Simulation summary

We ran HSE06 on Ga2Sr3O6 in R-3 and found that its unit cell volume (hexagonal axes) is 1607 Å³, its number of formula units Z is 9 and its volume per atom is 16.23 Å³. When Pd3Sr2 in Immm is calculated with PBEsol, the unit cell volume is 226.3 Å³ and the number of formula units Z is 2. When Be2Ca3F10 in P-1 is calculated with r²SCAN+rVV10, the conventional cell volume is 178.4 Å³ and the number of atoms in the cell is 15. When Nb5Ru6Ge in Immm is calculated with r2SCAN, the conventional cell volume is 368.6 Å³, the number of atoms in the cell is 24 and the volume per atom is 15.36 Å³. We ran r2SCAN on K2MgZrSe4 in P2/m and found that its conventional cell volume is 210.1 Å³, its number of formula units Z is 1 and its volume per atom is 26.27 Å³. When Cu2CsI3 in Cmcm is calculated with BLYP (remark: it relaxed far from the starting structure), the unit cell volume (24 atoms) is 1038 Å³. When Cd5S2SeTe2 in R3m is calculated with HSE06, the cell volume V (hexagonal axes, 30 atoms) is 897.7 Å³. We ran r²SCAN+rVV10 on AlBeLuC2 in P3m1 and found that its unit cell volume (5 atoms) is 55.10 Å³.